Computed values

Li₂MgHfO₄ (#13) by r2SCAN meta-GGA -> volume of the unit cell (Z = 2) 158.1 Å³
tetragonal perovskite potassium metaniobate by rSCAN -> volume of the unit cell 64.61 Å³, number of atoms in the cell 5